Calculated properties

sphalerite (zinc monosulfide), sodium–vacancy defect pair (NaZn–VZn)
functional: hybrid DFT (HSE06)
remark: Na_Zn–v_Zn can rearrange into a lower defect; shallow levels aren't counted
lowest stable charge: -3 e

alpha-aluminum(III) oxide (R-3c), carbon–carbon defect pair (CAl–CO)
functional: hybrid DFT (HSE06)
remark: a level of C_Al–C_O may be missing; shallow levels aren't counted
lowest stable charge: -3 e

h-boron nitride, nitrogen–nitrogen defect pair (NB–NB)
functional: hybrid DFT (HSE06)
remark: the host may rearrange around N_B–N_B(-1); shallow levels aren't counted
lowest stable charge: -1 e

monoclinic hafnium(IV) oxide (P2_1/c), aluminum–barium defect pair (AlHf–BaHf)
functional: hybrid DFT (HSE06)
remark: shallow levels aren't counted
lowest stable charge: -3 e